Simulation summary

* InGa$_5$P$_6$ (#157): PET-OMAD-S (machine-learned potential) wavenumber of the lowest-lying optical phonon at the Brillouin zone centre (negative if imaginary) 67.42 cm^-1, orientation-averaged phonon thermal conductivity at 300 K 45.91 W/m·K, lattice thermal conductivity κ$_⊥$ (normal to c) at 300 K 45.68 W/m·K, lattice thermal conductivity in the c direction at 300 K 46.37 W/m·K, orientation-averaged phonon thermal conductivity at 300 K for isotopically pure material 47.59 W/m·K
* AcFe4Al8 (I4/mmm): r2SCAN largest atom-resolved magnetic moment 2.30 Bohr magnetons, magnetization 0.00 T, Fermi-level spin polarization magnitude 0.00 %, E(lowest non-FM order) − E(FM) -14 meV per magnetic atom
* Mn$_3$Si (#223): PBEsol+DMFT maximum dynamically screened moment of a d shell in the paramagnetic state 0.723 Bohr magnetons, largest instantaneous d-shell magnetic moment 2.072 Bohr magnetons, mass enhancement m*/m 1.833
* La$_2$Pt$_4$ZnAg$_3$ (#21), -2% biaxial strain in the (100) plane: SevenNet-l3i5 (machine-learned potential) wavenumber of the lowest-lying optical phonon at the Brillouin zone centre (negative if imaginary) 20.87 cm^-1
* C$_{16}$H$_{15}$N$_3$ (#2): r²SCAN+rVV10 energy offset between the first and second valence bands 0.17 eV
* Na$_2$HfGeSe$_4$ (#10): HSE06 computed bandgap energy 0.93 eV
* Sc$_{15}$Mo$_8$ReO$_{48}$ (#42): r2SCAN (remark: the magnetic order is undecided) largest atom-resolved magnetic moment 1.10 Bohr magnetons, magnetization 0.06 T, E(lowest non-FM order) − E(FM) 0.0 meV per magnetic atom
* Zn$_4$V$_2$O$_9$ (#4), positive charge carriers (holes): r²SCAN + SOC highest power factor normalised by the relaxation time at 300 K 10 ×10¹⁰ W/(m K² s), highest power factor normalised by the relaxation time at 600 K 15 ×10¹⁰ W/(m K² s), highest power factor normalised by the relaxation time at 900 K 15 ×10¹⁰ W/(m K² s)